{"compound": "CuAlGeSe4", "space_group": "I-4", "method": "a calculation of masses (PBEsol's bands fitted to HSE06's, with spin-orbit coupling)", "assured density-of-states mass of the electrons in HSE06 [mₑ]": 0.57, "limited density-of-states mass of the electrons in HSE06 [mₑ]": 0.57}